First-principles data

Within DFT (r2SCAN), CaBi2RuO6 (C2, no. 5) is found to have an energy above the convex hull of 70 meV/atom, an E_coh per atom of 4.61 eV/atom, a density of 7.78 g cm⁻³ and a DFT+SOC formation energy of -1.529 eV/atom.
Within DFT (r2SCAN), Y2Au3Zn6 (P-62m) is found to have a calculated Eg^SOC of 0.00 eV.